DFT results

tetragonal Fe4Ir2GaSi (P-4m2)
functional: vdW-DF-cx
remark: doubtful: it includes the strain energy of another functional's geometry
formation energy from the elements: -0.27 eV/atom

MoS2, N migration by the interstitial mechanism, bulk 2H, charge -1
functional: HSE06
remark: this method missed its lab check
E_m in the (0 0 1) plane: 2.40 eV

monoclinic Cs3Sm2AcTe6 (C2/m)
functional: r2SCAN+rVV10
electron mass 5° off the ab-plane normal: 0.64 m0
electron mass transverse to that direction: 0.44 m0

tetragonal Ti9ZnIn2 (P4/mmm), neutral indium-site vacancy (V(In)), 24-atom simulation cell
functional: r2SCAN+D3(BJ)-ATM
DOS within ~0.4 eV of E_F: 1.297 states/eV per atom